DFT results

At the DFT-r2SCAN level, rhombohedral La₃Ni₈Ag (No. 160) shows a ρλ along the worst axis of 34.2 ×10⁻¹⁶ Ω m².
According to DFT-r2SCAN, tetragonal ScZrAs (No. 129) has a ρλ along the worst axis of 34.6 ×10⁻¹⁶ Ω m².
According to DFT-r2SCAN, monoclinic TiMoGe₄ (No. 12) has a ρλ along the worst axis of 24.0 ×10⁻¹⁶ Ω m².
According to DFT-r2SCAN, rhombohedral Au₄SnP₁₀ (No. 160) has a ρλ along the worst axis of 337 ×10⁻¹⁶ Ω m².
At the DFT-r2SCAN level, tetragonal Y₂Ir₄Ge₃Si (No. 115) shows a ρλ along the worst axis of 44.8 ×10⁻¹⁶ Ω m².
At the r2SCAN+rVV10 level, monoclinic BaPtAuBiSb (No. 11) shows a ρλ along the worst axis of 36.2 ×10⁻¹⁶ Ω m².
According to DFT-r2SCAN, CePt2GaSi (P4/nmm) has a ρλ along the worst axis of 34.7 ×10⁻¹⁶ Ω m².
According to r2SCAN+rVV10, monoclinic GaHf₂Te₄ (No. 12) has a ρλ along the worst axis of 77.4 ×10⁻¹⁶ Ω m².